DFT results

- FeRuPtGe (Pmn2_1): r2SCAN unit-cell volume 111.3 Å³, number of atoms in the cell 8
- YGa2Cu3O6 (C2/m): HSE06 unit-cell volume (Z = 2) 296.0 Å³
- HfZr5C6 (C2/m): r2SCAN unit-cell volume (24 atoms) 311.5 Å³
- Nb5Cu (Cmmm): MACE-MPA-0 (machine-learned potential) unit-cell volume 206.9 Å³, number of formula units Z 2, volume per atom 17.24 Å³
- GeInSbTe4 (I-4m2): PBE unit-cell volume (14 atoms) 446.4 Å³
- Ga4As3P (P-43m): PBEsol unit-cell volume 176.0 Å³, number of formula units Z 1
- Ta2PdNiSi4 (Pm): PET-OMat-S (machine-learned potential) unit-cell volume 118.6 Å³, number of atoms in the cell 8
- Ru2GaGe (Fm-3m): PBEsol unit-cell volume (16 atoms) 214.0 Å³
- BaMgAg2Si (I-4m2): HISS unit-cell volume (Z = 2) 240.7 Å³
- Cs2Pb2UTe6 (C2/m): r²SCAN+rVV10 unit-cell volume (22 atoms) 949.7 Å³
- Ta3Co4Ge2Si2 (Immm): PBEsol unit-cell volume 287.6 Å³, number of atoms in the cell 22, volume per atom 13.07 Å³
- Dy2Au3Si3 (Amm2): r2SCAN unit-cell volume (Z = 2) 306.1 Å³, volume per atom 19.13 Å³
- AuCuAg2 (P4/mmm): HISS unit-cell volume (4 atoms) 65.12 Å³, volume per atom 16.28 Å³
- CdSb2O6 (P-31m): r2SCAN unit-cell volume 115.6 Å³, number of atoms in the cell 9
- Tl4PoSe4 (C2/m): r²SCAN+rVV10 unit-cell volume 533.9 Å³, number of atoms in the cell 18
- Pb2CdTe3 (P-3m1): r2SCAN unit-cell volume 195.2 Å³, number of formula units Z 1
- Ge15Si (P3m1): PBE unit-cell volume 379.5 Å³, number of formula units Z 1
- YAuSTe (R-3m): BEEF-vdW unit-cell volume (hexagonal axes, Z = 6) 630.9 Å³
- beta-Ge3N4 (P63/m): r²SCAN+D4 unit-cell volume 171.4 Å³, number of atoms in the cell 14
- CsCl-type thallium monoiodide: LDA unit-cell volume (Z = 1) 67.06 Å³
- HgTlAs3O6 (R3): PBEsol unit-cell volume (hexagonal axes, Z = 3) 644.0 Å³
- TlLa3O6 (Ia-3): HSE06 unit-cell volume 1395 Å³, number of atoms in the cell 80
- Pb6MgZnSe8 (P2/m): MACE-MPA-0 (machine-learned potential) unit-cell volume (16 atoms) 438.4 Å³
- CsKRbBiF6 (R3): r²SCAN+D3(BJ)-ATM unit-cell volume (hexagonal axes, 30 atoms) 635.6 Å³
- Nb3S7 (P-6): r2SCAN unit-cell volume (20 atoms) 447.8 Å³
- Fe8Co7Ni (P4/mmm): MEAM (force field) unit-cell volume (16 atoms) 186.5 Å³
- α-PdSn2: MS2 unit-cell volume 1054 Å³, number of formula units Z 16, volume per atom 21.95 Å³
- CuZn2InSe4 (I-42m): HSE06 unit-cell volume (16 atoms) 384.2 Å³
- half-Heusler TiPdSn (F-43m): PET-OMAD-S (machine-learned potential) unit-cell volume (12 atoms) 230.2 Å³, volume per atom 19.18 Å³
- LaVO4 (lanthanum orthovanadate) (P2_1/c): RPBE unit-cell volume 354.5 Å³, number of atoms in the cell 24
- Ga6SbIO14F2 (Imm2): optB86b-vdW unit-cell volume 515.0 Å³, number of formula units Z 2, volume per atom 10.73 Å³
- Mg2AsH (R-3m): r2SCAN unit-cell volume (hexagonal axes, Z = 3) 261.1 Å³